| Formula | Symmetry | Case | Method | Result |
|---|---|---|---|---|
| trigonal sodium calcium gadolinium fluoride NaCaGdF₆ | #143 | - | r2SCAN | ΔH_f -4.1 eV per atom |
| tetragonal ordered AlAs₀.₅P₀.₅ | #115 | periodic 4/4 multilayer | PW91 | calculated bandgap 1.4 eV |
| TaMo | P4/nmm | - | PBEsol | electronic density of states near the Fermi level (within about 0.2 eV) 0.604 states/eV per atom; avg. Fermi velocity v_F 7.092 10⁵ m/s; G_VRH 102.2 GPa; aggregate Young's modulus Y (VRH) 269.4 GPa; elastic stiffness coefficient c11 415.1 GPa; elastic stiffness coefficient c12 166.7 GPa |
| tetragonal Ba₂HfTe₂Se₂ | #139 | - | r²SCAN+rVV10 | static relative permittivity 31 |
| cubic cobalt diiodide | #217 | - | r²SCAN+U | net magnetization 0.0 Bohr magnetons per atom |
| Ga4SiS4 | Pa-3 | - | HSE06 | calculated smallest direct gap 3.16 eV |
| cubic Mn-Co-Pt compound Mn₈Co₃Pt₅ | #221 | - | r2SCAN | ΔH_f -0.5 eV per atom |
| hexagonal La-Au compound LaAu₂ | #191 | - | r2SCAN | ρ 12.14 g/cm3; cohesive energy 4.48 eV per atom; D(E_F) 0.72 per eV per atom |